When cubic LaN (100)/cubic HfO2 (110) is calculated with r2SCAN+rVV10, the work of separation is 1.37 J/m², the shortest distance across is 2.08 Å and the interface dipole is -0.46 eV.

When rhombohedral B (01-12)/tetragonal SnO2 (100) is calculated with r2SCAN+rVV10, the work of separation is 3.43 J/m², the shortest distance across is 1.41 Å and the interface dipole is -0.542 eV.

When a Pt (001)/rhombohedral trifluoride-type AlF3 (11−20) stack is calculated with r2SCAN+rVV10 (remark: this method failed a lab check: a work of adhesion's change between two substrates), the work of separation is 0.29 J/m², the work of adhesion (at most twice the metal's surface energy) is 0.29 J/m² and the contact angle is 152 degrees.

When orthorhombic ZrGeTe4 (010)/hexagonal SrTa4O11 (11-20) is calculated with r2SCAN+rVV10, the work of separation is 0.39 J/m².

When a Pd (111)/Ga2O3 (010) (β-gallia type) stack is calculated with r2SCAN+rVV10 (remark: this method failed a lab check: a work of adhesion's change between two substrates), the work of separation is 1.85 J/m², the work of adhesion (at most twice the metal's surface energy) is 1.85 J/m² and the contact angle is 91.2 degrees.

When a Rh (111)/Ti-terminated Mn5Si3-type Ti5Si3 (0001) stack is calculated with r2SCAN+rVV10 (remark: this method failed its lab check), the work of separation is 5.46 J/m², the work of adhesion (at most twice the metal's surface energy) is 5.34 J/m² and the contact angle is 0 degrees.

When I-42d SiO2(110) on P21/c TaON(100) is calculated with r2SCAN+rVV10, the work of separation is 2.93 J/m², the shortest distance across is 1.65 Å and the interface dipole is 1.30 eV.

When Pmn21 Cu2CdSiSe4(010) on I-42d CuGaSe2(101) is calculated with r2SCAN+rVV10, the work of separation is 0.266 J/m², the shortest distance across is 2.43 Å and the interface dipole is -0.328 eV.

We ran r2SCAN+rVV10 on fluorite-type NiSi2 (110)/cubic GaN (110) (remark: this method failed a lab check: work of separation) and found that its work of separation is 2.00 J/m².

When hexagonal Pd2Si (11-21)/orthorhombic PtSi (011) is calculated with r2SCAN+rVV10, the work of separation is 2.39 J/m², the shortest distance across is 2.35 Å and the contact potential is 0.07 eV.

When hexagonal ScAl3C3 (0001)/rhombohedral MoS2 (0001), fit 2 is calculated with r2SCAN+rVV10, the work of separation is 1.31 J/m² and the shortest distance across is 2.78 Å.

When hexagonal CdS (10-10)/monoclinic V2O5 (001) is calculated with r2SCAN+rVV10, the work of separation is 0.27 J/m², the shortest distance across is 2.32 Å and the interface dipole is -1.09 eV.